Compound & Symmetry & System & Theory & Transition level ε(+/3+) measured from the VBM [eV] & Transition level ε(+/3+) measured down from the CBM [eV] & Transition level ε(3−/2−) measured from the VBM [eV] & Transition level ε(3−/2−) measured down from the CBM [eV] \\
\hline
gallium aluminum phosphide (GaAlP2) & R3m & Al monovacancy (V_Al) & r2SCAN with HSE06 band edges & 0.67 & 1.59 & 1.58 & 0.68 \\